{"compound": "Pd2P", "space_group": "Pnma", "method": "DFT (r2SCAN)", "first-neighbor distance r(Pd–P) [angstrom]": 2.39}
{"compound": "intermetallic Ir₂ZnIn", "space_group": "Fm3̄m, cubic", "method": "DFT (r2SCAN)", "first-neighbor distance r(Ir–In) [angstrom]": 2.70, "first-neighbor distance r(Ir–Zn) [angstrom]": 2.70}